Simulation summary

Compound & Symmetry & Functional & Result \\
\hline
Ag₃CrTe₄ & P4̄3m & PBEsol & mass per unit volume 5.817 g/cm^3; mean distance to the closest neighbouring atom 2.623 Å; cell parameter a 6.324 Å; average distance from the Te site to its 4 nearest neighbors 2.663 Å \\
AgMg₈Pt₂ & Imm2 & r2SCAN & unscreened plasma energy of the conduction electrons 5.79 eV; minimum unscreened ħω_p over polarizations 5.28 eV; lowest plasmon frequency 11.51 eV; plasmonic figure of merit −ε′/ε″ at 633 nm 0.88; solar-weighted absorptance of an optically thick sample 22 %; VLT (10 nm film) 26 % \\